r²SCAN predicts that tetragonal TaV5W4 (P4/mmm, #123) has a unit cell volume of 146.6 Å³ and a number of formula units Z of 1.
r²SCAN+rVV10 predicts that orthorhombic Ga2S5Si (Cmc21, #36) has a cell volume of 685.8 Å³ and a number of atoms in the cell of 32.
PBE predicts that tetragonal GeNbSi7W3 (I4mm, #107) has a unit cell volume of 339.9 Å³ and a number of formula units Z of 2.
r²SCAN gives monoclinic C3Mo2Y2 (C2/m, #12) a conventional cell volume (Z = 2) of 208.0 Å³ and a volume per atom of 14.86 Å³.
LAK predicts that Ca2Ti2O5 (P4/mmm) has a unit-cell volume of 111.8 Å³ and a number of atoms in the cell of 9.
LDA predicts that Cu2NBr (C2) has a unit cell volume (8 atoms) of 121.4 Å³.
revPBE+D3 predicts that orthorhombic BaS5Sn2 (Pccn, #56) has a conventional cell volume (32 atoms) of 785.6 Å³.
r²SCAN gives orthorhombic AsTa2 (Pnma, #62) a unit cell volume (12 atoms) of 202.1 Å³ and a volume per atom of 16.84 Å³.
rev-vdW-DF2 gives rhombohedral CNdY (R-3m, #166) a volume of the conventional unit cell (hexagonal axes) of 427.9 Å³, a number of formula units Z of 6 and a volume per atom of 23.77 Å³.
r²SCAN+D3(BJ) predicts that orthorhombic Bi2O7Sr2 (Imma, #74) has a unit cell volume of 660.1 Å³ and a number of formula units Z of 4.
MACE-MPA-0 (machine-learned potential) gives cubic AuIr (Pm-3m, #221) a unit cell volume of 32.59 Å³ and a number of atoms in the cell of 2.
LDA gives cubic Mo6PtRh (Pm-3, #200) a unit cell volume of 118.2 Å³, a number of atoms in the cell of 8 and a volume per atom of 14.77 Å³.